Simulation summary

We ran PET-OMat-S (machine-learned potential) on Ba2CaTe3 [#164] and found that its unit cell volume is 242.2 Å³ and its number of formula units Z is 1.

When SrCl2 [#166] is calculated with LDA (remark: doubtful: it relaxed to a cell whose proportions differ from the given one's by over 8%), the unit cell volume (hexagonal axes) is 491.1 Å³ and the number of formula units Z is 6.

When CaMgIrH5 [#129] is calculated with r2SCAN, the unit cell volume is 165.4 Å³ and the number of formula units Z is 2.

When Ca2AuSn [#123] is calculated with r2SCAN, the unit cell volume (Z = 1) is 103.7 Å³ and the volume per atom is 25.92 Å³.